DFT results

monoclinic InNbO4
functional: PBEsol, Reuss's bound at 300 K, on the crystal relaxed again in that
bulk modulus: 169 GPa
lab value: bulk modulus = 179 GPa (wolframite)

MgCdZnMoO6 [#146]
functional: PBEsol
bulk modulus: 134 GPa

Cu2ThO4 [P42/nnm]
functional: r²SCAN+U
bulk modulus: 182 GPa

Mg8RhIn2 [#71]
functional: r²SCAN
bulk modulus: 49 GPa

C24H28B2CaN16O2 [#2]
functional: r²SCAN+rVV10
bulk modulus: 14 GPa

AgCdSb [#216]
functional: r²SCAN+rVV10
bulk modulus: 72 GPa

ScTiV2O6 [#146]
functional: r²SCAN+U
bulk modulus: 202 GPa

NiSnGe [#216]
functional: r²SCAN
bulk modulus: 106 GPa